* Al: PET-OMAD, quasi-harmonic to first order, at constant pressure (on a structure that the potential relaxed and DFT didn't) Cp at 300 K (MLIP) 23.7 J/(mol K) [experiment: heat capacity 24.35 J/(mol K) (298.15 K)]
* ScZr₂Ga [P4/mmm]: PET-OMAD, quasi-harmonic to first order, at constant pressure (on a structure that the potential relaxed and DFT didn't) Cp at 300 K (MLIP) 99.2 J/(mol K)
* Cr₂O₅ [Pmmn]: a learned potential, quasi-harmonic to first order, at constant pressure, on a structure that the potential relaxed and DFT didn't Cp at 300 K (MLIP) 123.2 J/(mol K)
* NbPtGe [Pnma]: PET-OMAD, quasi-harmonic to first order, at constant pressure (on a structure that the potential relaxed and DFT didn't) Cp at 300 K (MLIP) 72.9 J/(mol K)
* ScAs [Fm3̄m]: PET-OMAD, quasi-harmonic to first order, at constant pressure (on a structure that the potential relaxed and DFT didn't) Cp at 300 K (MLIP) 47.4 J/(mol K)
* TiTc₂Al [Fm3̄m]: PET-OMAD, quasi-harmonic to first order, at constant pressure (on a structure that the potential relaxed and DFT didn't) Cp at 300 K (MLIP) 91.6 J/(mol K)
* tetragonal LaVO₄: a learned potential, quasi-harmonic to first order, at constant pressure, on a structure that the potential relaxed and DFT didn't Cp at 300 K (MLIP) 112.8 J/(mol K)
* NbOs₃ [P6₃/mmc]: PET-OMAD, quasi-harmonic to first order, at constant pressure (on a structure that the potential relaxed and DFT didn't) Cp at 300 K (MLIP) 97.6 J/(mol K)
* Zr₅IrBi₃ [P6₃/mcm]: a learned potential, quasi-harmonic to first order, at constant pressure, on a structure that the potential relaxed and DFT didn't Cp at 300 K (MLIP) 221.4 J/(mol K)
* CaAgHg [P6̄2m]: PET-OMAD, quasi-harmonic to first order, at constant pressure (on a structure that the potential relaxed and DFT didn't) Cp at 300 K (MLIP) 76.5 J/(mol K)
* SrAu₄Cd₂ [I4/mmm]: a learned potential, quasi-harmonic to first order, at constant pressure, on a structure that the potential relaxed and DFT didn't Cp at 300 K (MLIP) 178.5 J/(mol K)
* Nb₅B₃C [Cmcm]: a learned potential, quasi-harmonic to first order, at constant pressure, on a structure that the potential relaxed and DFT didn't Cp at 300 K (MLIP) 171.0 J/(mol K)